First-principles data

Compound, Space group, Functional, Remark, Highest optical phonon frequency at Γ [1/cm]
rhombohedral Cr3NiO24S6, R3, r2SCAN+U, without LO-TO splitting, 1262